Simulation summary

Within DFT (r2SCAN), Lu₂Zr₂O₇ (lutetium zirconium oxide) in C2/m is found to have an electron mass (at 7° from the normal to the ab plane) of 0.47 m_e, an electron mass (at 7° from a) of 0.52 m_e and an electron mass (along b) of 0.56 m_e.

Cu₂SiTe₃ in Cc (temperature: 300) was studied in DFT (r2SCAN), where its lattice thermal conductivity in its best direction at 300 K by the Boltzmann equation in r2SCAN equals 6.37 W/(m K), its mean lattice thermal conductivity with one isotope of each element at 300 K by the Boltzmann equation in r2SCAN equals 6.25 W/(m K), its share of the heat-carrying phonons' scattering that is by four-phonon collisions at 300 K by the Boltzmann equation in r2SCAN equals 12.2 %, its free path beyond which half of the heat is carried at 300 K by the Boltzmann equation in r2SCAN equals 120.3 nm, its lattice thermal conductivity along a at 300 K by the Boltzmann equation in r2SCAN equals 6.37 W/(m K) and its lattice thermal conductivity along b at 300 K by the Boltzmann equation in r2SCAN equals 6.07 W/(m K).

Within DFT (PBEsol), TaWCN in P-6m2 is found to have an elastic constant C33 of 843.9 GPa, an elastic constant C44 of 250.4 GPa, a Poisson's ratio (Hill average) of 0.227, a longitudinal speed of sound in a polycrystal of 6.730 km/s, a transverse speed of sound in a polycrystal of 4.000 km/s and an elastic Debye temperature of 601.6 K.

intermetallic La₂FeSn₄ in Amm2 was studied in DFT (r2SCAN), where its volume equals 27.1 Å³/atom.

Within DFT (r2SCAN), Bi₂MoO₆ (bismuth molybdenum oxide) in Pca2₁ (gap: HSE06, wavelength: 589, thickness: 500) is found to have a computed Kane energy of the transition across the least direct gap of 0.01 eV.

Within DFT (r2SCAN), KHf₆N₈ (potassium hafnium nitride) in P2/m is found to have a volume of 14.4 Å³/atom.

FrCuUTe₃ (francium copper uranium telluride) in Cmcm was studied in r2SCAN+rVV10, where its computed least direct gap equals 0.59 eV and its computed band gap with spin-orbit coupling equals 0.44 eV.

Within DFT (r2SCAN), Al4SiO8 in C2/m is found to have an elastic constant (C11) of 257 GPa, an elastic constant (C12) of 134 GPa, an elastic constant (C13) of 137 GPa, an elastic constant (C22) of 475 GPa, an elastic constant (C23) of 105 GPa and an elastic constant (C33) of 422 GPa.

kesterite ZnCu₂SiSe₄ was studied in DFT (r2SCAN) (remark: signs depend on the cell's orientation), where its ions' part of the Pockels coefficient (r41) equals 0.50 pm/V, its ions' part of the Pockels coefficient (r63) equals 0.29 pm/V, its ions' part of the Pockels coefficient (r51) equals 0.08 pm/V and its ions' part of the Pockels coefficient (r13) equals -0.17 pm/V.

Fe on Zn's site in Bi6ZnO7(PO4)2 in C2 was studied in r2SCAN with HSE06 band edges, where its zero phonon line (hole capture at charge 0) equals 2.79 eV, its relaxation energy (hole capture at charge 0) equals 0.96 eV, its mean phonon energy (hole capture at charge 0) equals 60 meV, its classical barrier to nonradiative capture (hole capture at charge 0) equals 0.86 eV, its emission peak if radiative (hole capture at charge 0) equals 1.82 eV and its emission width at 300 K (hole capture at charge 0) equals 0.62 eV.

Zr₆CI₁₂ in R-3 was studied in r2SCAN+rVV10, where its gap slope with pressure equals -8.3 meV/GPa, its computed gap slope with log volume equals 0.17 eV, its computed least direct gap slope with log volume equals 0.21 eV and its hydrostatic bulk modulus equals 20.5 GPa.

Al₂MgSe₂S₂ in C2 was studied in MACE-MPA-0+D3(BJ) (machine-learned potential), where its formation energy equals -1.11 eV/atom.

Within hybrid DFT (HSE06), Lu2Sc7N9 in R-3 is found to have a computed least direct gap of 1.86 eV, a density of 6.19 g/cm³ and an energy above competing phases of 22 meV/atom.

Within optB86b-vdW, intermetallic UCoAl in P-62m (+2.25% biaxial strain in the (0001) plane) is found to have a net magnetic moment of 0.35 μB/atom.

Within r2SCAN+rVV10, a-Si₀.₆₁Y₀.₃₉O₁.₃₈N₀.₂₈ (remark: a learned potential made the glass; this method failed its lab check; its conductivities tend to be low) is found to have a Allen-Feldman thermal conductivity (100 K) of 0.394 W/(m K), a Allen-Feldman thermal conductivity (150 K) of 0.541 W/(m K), a Allen-Feldman thermal conductivity (200 K) of 0.643 W/(m K), a Allen-Feldman thermal conductivity (250 K) of 0.716 W/(m K), a Allen-Feldman thermal conductivity (400 K) of 0.844 W/(m K) and a Allen-Feldman thermal conductivity (500 K) of 0.889 W/(m K).

Within HSE06 + spin-orbit coupling, holes in Cu4TiS4 in I-42m is found to have a Seebeck coefficient at 300 K (doping 1e+18 per cm³) of 654 μV/K, a Seebeck coefficient at 300 K (doping 1e+19 per cm³) of 457 μV/K, a Seebeck coefficient at 300 K (doping 1e+20 per cm³) of 264 μV/K and a Seebeck coefficient at 300 K (doping 1e+21 per cm³) of 110 μV/K.